Calculated properties

## monoclinic OsTl2O2F4 in C2/m
r2SCAN meta-GGA results
formation energy per atom: -1.72 eV per atom